DFT results

| formula | symmetry | theory | electron density of states mass [m_e] | effective density of conduction states at 300 K [per cm³] | distance to the next conduction band of its spin [eV] | hole mass [m_e] | hole density of states mass [m_e] | effective density of valence states at 300 K [per cm³] |
|---|---|---|---|---|---|---|---|---|
| FeO | C2/m | r2SCAN+U | 0.35 | 5.3e+18 | 1.24 | 7.3 | 20 | 2.3e+21 |